First-principles data

Calculations on rhombohedral C1 Ta2 Zn1 [R3m] with PBEsol yield a conventional cell volume (hexagonal axes, Z = 3) of 168.4 Å³ and a volume per atom of 14.03 Å³.

With PBEsol, we obtain for NaCl-type InTe a unit cell volume of 233.9 Å³, a number of atoms in the cell of 8 and a volume per atom of 29.23 Å³.

With PBE, we obtain for rhombohedral Cs3 I1 Te1 [R-3] a cell volume (hexagonal axes, Z = 6) of 2111 Å³.

Calculations on Heusler CuNi₂Sn with revPBE yield a unit-cell volume (Z = 4) of 221.8 Å³.